DFT results

According to DFT (LDA), Zn incorporated on the As sublattice in UAs [Fm-3m] (substitution level 1/16) has a density of states within about 0.4 eV of the Fermi energy of 3.103 states/eV per atom, a spin polarisation near the Fermi level of 67.47 % and a max. atomic spin moment m_s of 1.806 μ_B. At the DFT (PBEsol) level, a neutral missing Hf atom (site 3 of 3) in Hf10Ga6C [P-31m] (34-atom supercell) shows a density of states within about 0.4 eV of the Fermi energy of 0.731 states/eV per atom. According to WC, L11 PtCu has a density of states within about 0.4 eV of the Fermi energy of 0.531 states/eV per atom. At the optB88-vdW level, Nb2W [C2/m] shows a density of states within about 0.4 eV of the Fermi energy of 0.930 states/eV per atom. According to MS-B86bl, a neutral missing Si atom (site 4 of 4) in NbW3Si8 [P4/mmm] (48-atom supercell) has a density of states within about 0.4 eV of the Fermi energy of 0.292 states/eV per atom. According to HISS, Hg incorporated on the Zn sublattice (site 3 of 3) in SrCa2Zn9 [C2/m] (substitution level 1/27) has a density of states within about 0.4 eV of the Fermi energy of 0.332 states/eV per atom. According to r²SCAN+D3(BJ)-ATM+SOC, MgLa2GaN [P4/mmm] has a density of states within about 0.4 eV of the Fermi energy of 0.406 states/eV per atom. According to hybrid DFT (HSE06), a neutral missing Mn atom in MnAu5Zn2 [Pbam] (32-atom supercell) has a density of states within about 0.4 eV of the Fermi energy of 0.252 states/eV per atom, a spin polarisation near the Fermi level of -4.46 %, a total spin magnetic moment of the cell of 13.69 μ_B and a max. atomic spin moment m_s of 4.467 μ_B. At the DFT (r2SCAN) level, Ba2PdAuAl4 [Amm2] shows a density of states within about 0.4 eV of the Fermi energy of 0.469 states/eV per atom. According to DFT (r2SCAN), Ni6In2SnSb [Pmm2] has a density of states within about 0.4 eV of the Fermi energy of 0.584 states/eV per atom. According to r²SCAN+rVV10, Cr incorporated on the Mo sublattice in TiTaWMo [F-43m] (substitution level 1/8) has a density of states within about 0.4 eV of the Fermi energy of 1.075 states/eV per atom, a spin polarisation near the Fermi level of -2.24 %, a total spin magnetic moment of the cell of 2.504 μ_B and a max. atomic spin moment m_s of 2.811 μ_B. According to hybrid DFT (HSE06), a neutral Si vacancy in GdMnSi [P4/nmm] (24-atom cell) has a density of states within about 0.4 eV of the Fermi energy of 0.498 states/eV per atom, a spin polarisation near the Fermi level of -23.28 %, a total spin magnetic moment of the cell of 92.03 μ_B and a max. atomic spin moment m_s of 7.344 μ_B.